DFT (PBE) gives Ba2 Bi1 O6 Sc1 [P4/mmm] a cell volume of 154.8 Å³ and a number of atoms in the cell of 10.

SevenNet-l3i5 (machine-learned potential) predicts that Al1 Ta3 [Cmcm] has a unit cell volume (Z = 4) of 280.9 Å³ and a volume per atom of 17.56 Å³.